DFT results

PET-OMAD-S (machine-learned potential) predicts that AuW₃ in Pm3̄n, #223 has an energy of formation of 0.31 eV/atom.
LDA gives Ba₂OSnSr in P4/mmm, #123 an energy of formation of -1.75 eV/atom.
LAK gives Bi₃Ga₃InP in Pmm2, #25 (remark: doubtful: it includes the strain energy of another functional's geometry) an energy of formation of -0.08 eV/atom.
r2SCAN+rVV10 predicts that CGdI in C2/m, #12 has an energy of formation of -1.04 eV/atom.
HSE06 gives BeSe in P63mc an energy of formation of -0.94 eV/atom.
r²SCAN predicts that MgAlO(BO3) in Pmc21 has an energy of formation of -2.99 eV/atom.
In the lab, Ga2Te3 (F-43m) shows a formation enthalpy of -199 kJ/mol (298 K, calorimetry). r2SCAN+rVV10 gives gallium sesquitelluride in Cmcm, #63 an energy of formation of -0.25 eV/atom.
r²SCAN predicts that RuSe in P6₃/mmc, #194 has an energy of formation of -0.02 eV/atom.
r²SCAN predicts that Pr2Ru3Ge5 in P4/mnc has an energy of formation of -0.67 eV/atom.
r2SCAN+rVV10 predicts that GaIY in P3̄m1, #164 has an energy of formation of -1.23 eV/atom.
r2SCAN+rVV10 predicts that cesium dodecachloro-closo-dodecaborate in Fm3̄, #202 has an energy of formation of -1.12 eV/atom.
HSE06 gives La4PdAuSn8 in Cm (remark: doubtful: it includes the strain energy of another functional's geometry) an energy of formation of -0.80 eV/atom.
r²SCAN gives CaPd₂Zn₉ in I4₁/amd, #141 an energy of formation of -0.35 eV/atom.
r²SCAN predicts that PRu₂W in P4/mmm, #123 has an energy of formation of -0.23 eV/atom.
r2SCAN+rVV10 gives NbS₃Zr in Cm, #8 an energy of formation of -1.65 eV/atom.
r²SCAN predicts that thiospinel magnesium thiochromite has an energy of formation of -1.25 eV/atom.